Calculated properties

| formula | symmetry | method | result |
|---|---|---|---|
| TiZnPb₂ | P4/mmm | DFT (PBEsol) | calculated density 10.27 g/cm3; ⟨dNN⟩ 3.035 Å; unit cell dimension a 5.145 Å; lattice parameter c 3.222 Å; average Pb-site bond length (12 nearest neighbors) 3.167 Å |
| Y₃CuIn₅ | P-62m | r2SCAN meta-GGA | mean atoms-in-molecules (AIM) basin volume for Y 17.8 Å³; mean atoms-in-molecules (AIM) basin volume for Cu 19.4 Å³; mean atoms-in-molecules (AIM) basin volume for In 28.5 Å³ |
| Nb₂Co₅NiAl₄ | I4/mmm | r2SCAN+rVV10 | DOS near EF (about ±0.4 eV) 0.504 states/eV per atom |
| CaRhIr₂B₂ | Cmmm | r2SCAN meta-GGA | real permittivity ε′ at 633 nm 8.3; absorptive part ε2 of the complex permittivity for 633 nm light 14 |